DFT results

| crystal | space group | theory | remark | result |
|---|---|---|---|---|
| orthorhombic Al$_{2}$AsSb | No. 65 | GGA-PBEsol | - | cell volume V 435.3 Å³; number of formula units Z 4 |
| orthorhombic Mo$_{2}$Ta | No. 69 | GGA-PBEsol | - | conventional cell volume 192.2 Å³; number of atoms in the cell 12 |
| rhombohedral Se$_{3}$TeZn$_{4}$ | No. 160 | r2SCAN+rVV10 | - | unit cell volume (hexagonal axes) 571.4 Å³; number of formula units Z 3; volume per atom 23.81 Å³ |
| rhombohedral ScBi2AlO6 | R3 | SevenNet-l3i5 (machine-learned potential) | - | unit cell volume (hexagonal axes, Z = 3) 401.5 Å³; volume per atom 13.38 Å³ |
| hexagonal Ba$_{2}$F$_{3}$Hf$_{2}$P$_{3}$ | No. 187 | GGA-PBE | - | cell volume (10 atoms) 241.9 Å³; volume per atom 24.19 Å³ |
| rhombohedral Ga$_{3}$O$_{6}$Rh | No. 146 | r2SCAN+rVV10 | - | cell volume (hexagonal axes) 296.4 Å³; number of formula units Z 3; volume per atom 9.880 Å³ |
| orthorhombic Ga$_{4}$W | No. 71 | GGA-PBE | - | unit cell volume (Z = 2) 177.3 Å³; volume per atom 17.73 Å³ |
| monoclinic FeMn | No. 12 | r²SCAN | - | unit-cell volume 81.73 Å³; number of formula units Z 4 |
| tetragonal Cu$_{5}$MgO$_{8}$ | No. 119 | r2SCAN+U | - | unit cell volume 282.0 Å³; number of atoms in the cell 28 |
| MgZn3S4 | P3m1 | GGA-PBEsol | - | cell volume 160.3 Å³; number of formula units Z 1 |
| cubic Ir$_{2}$TiZn | No. 225 | GGA-PBE | - | volume of the conventional unit cell 229.9 Å³; number of atoms in the cell 16; volume per atom 14.37 Å³ |
| rhombohedral Bi$_{2}$PbSn | No. 160 | PET-MAD-S 1.6 (machine-learned potential) | - | unit cell volume (hexagonal axes, 12 atoms) 518.0 Å³ |
| L12 Fe3Pt | Pm-3m | DFT-LDA | doubtful | cell volume (Z = 1) 43.91 Å³; volume per atom 10.98 Å³ |
| monoclinic Ag$_{2}$CuF$_{7}$Fe | No. 15 | r2SCAN+U | - | cell volume (44 atoms) 587.4 Å³ |
| cubic Al$_{8}$AsP$_{7}$ | No. 216 | r2SCAN+D4 | - | unit cell volume 1321 Å³; number of formula units Z 4; volume per atom 20.64 Å³ |
| cubic K$_{2}$O$_{6}$RuY | No. 225 | DFT-LDA | - | unit cell volume 531.6 Å³; number of formula units Z 4 |